First-principles data

Zr3Cu4Si6 [I4/mmm] | r2SCAN | isochoric heat capacity (50 K): 47 J/(mol K) | isochoric heat capacity (100 K): 151 J/(mol K) | isochoric heat capacity (200 K): 254 J/(mol K) | isochoric heat capacity (298 K): 289 J/(mol K) | isochoric heat capacity (600 K): 315 J/(mol K) | isochoric heat capacity (1000 K): 321 J/(mol K)
Sr<sub>2</sub>Zn<sub>3</sub>Sn [Fmmm] | r2SCAN | energy above hull: 63 meV/atom | cohesive energy: 2.29 eV/atom | states at Fermi level: 0.52 per eV per atom | unenhanced Sommerfeld coefficient: 7.44 mJ/(mol K²) | density: 5.14 g/cm³ | formation energy with spin-orbit coupling: -0.411 eV/atom
Pt<sub>4</sub>Cu<sub>5</sub>Ag [Pmmm] | r2SCAN | energy above hull: 44 meV/atom | cohesive energy: 4.62 eV/atom | states at Fermi level: 0.52 per eV per atom | unenhanced Sommerfeld coefficient: 12.3 mJ/(mol K²) | density: 14.67 g/cm³ | formation energy with spin-orbit coupling: -0.104 eV/atom
NbCoAl5 [P4/mmm] | PBEsol+DMFT | electronic heat capacity coefficient γ: 9.989 mJ/(mol K²)
La<sub>5</sub>YAl<sub>6</sub> [Immm] | r2SCAN | energy above hull: 78 meV/atom | cohesive energy: 4.17 eV/atom | states at Fermi level: 0.31 per eV per atom | unenhanced Sommerfeld coefficient: 8.6 mJ/(mol K²) | density: 4.86 g/cm³
Tl<sub>3</sub>Cu<sub>2</sub>CdF<sub>9</sub> [P-3m1] | r2SCAN | energy above hull: 30 meV/atom | cohesive energy: 3.53 eV/atom | states at Fermi level: 0.11 per eV per atom | unenhanced Sommerfeld coefficient: 4.1 mJ/(mol K²) | density: 7.72 g/cm³ | formation energy with spin-orbit coupling: -1.958 eV/atom
Zr5Ga3 [P63/mcm] | r2SCAN | vibrational entropy (50 K): 27.2 J/(mol K) | vibrational entropy (100 K): 96.0 J/(mol K) | vibrational entropy (200 K): 208.0 J/(mol K) | vibrational entropy (298 K): 281.6 J/(mol K) | vibrational entropy (600 K): 417.6 J/(mol K) | vibrational entropy (1000 K): 519.2 J/(mol K)
YCoAl<sub>5</sub> [P4/mmm] | r2SCAN | energy above hull: 12 meV/atom | cohesive energy: 4.28 eV/atom | states at Fermi level: 0.26 per eV per atom | unenhanced Sommerfeld coefficient: 4.20 mJ/(mol K²) | density: 3.93 g/cm³
amorphous Si<sub>13</sub>Sb<sub>20</sub>Te<sub>35</sub>Se<sub>32</sub> (at.%) | r2SCAN+rVV10 (remark: a learned potential made the glass) | vibrational entropy at 300 K: 5.30 k_B per atom | zero-point energy: 25.8 meV/atom
AgAu<sub>3</sub>Zn [P-1] | r2SCAN | energy above hull: 0.0 meV/atom | cohesive energy: 3.06 eV/atom | states at Fermi level: 0.26 per eV per atom | unenhanced Sommerfeld coefficient: 3.00 mJ/(mol K²) | density: 15.17 g/cm³ | formation energy with spin-orbit coupling: -0.143 eV/atom
ZnSO<sub>4</sub> [I-4] | r2SCAN, quasi-harmonic to first order, at constant pressure, with the electrons' part, if any | heat capacity at constant pressure at 300 K by r2SCAN: 97.8 J/(mol K) [measured: ZnSO4 (Pnma): heat capacity = 99.2 J/(mol K) (298 K)]
MoAlB4 [Immm] | r2SCAN | energy above hull: 43 meV/atom | cohesive energy: 5.88 eV/atom | states at Fermi level: 0.27 per eV per atom | unenhanced Sommerfeld coefficient: 3.84 mJ/(mol K²) | density: 5.38 g/cm³
YV<sub>2</sub>Sn<sub>2</sub> [I4/mmm] | PBEsol+DMFT | electronic heat capacity coefficient γ: 9.140 mJ/(mol K²)
YNi2Ge [Pnma] | r2SCAN | energy above hull: 39 meV/atom | cohesive energy: 4.94 eV/atom | states at Fermi level: 0.44 per eV per atom | unenhanced Sommerfeld coefficient: 4.12 mJ/(mol K²) | density: 7.37 g/cm³
CaPdPtGe<sub>2</sub>(100) surface [P4/nmm], 4.3 Å slab | PBEsol+DMFT | electronic heat capacity coefficient γ: 7.920 mJ/(mol K²)
Sc5Ga2As2 [Cmce] | r2SCAN | energy above hull: 0.0 meV/atom | cohesive energy: 4.58 eV/atom | states at Fermi level: 0.54 per eV per atom | unenhanced Sommerfeld coefficient: 11.52 mJ/(mol K²) | density: 4.74 g/cm³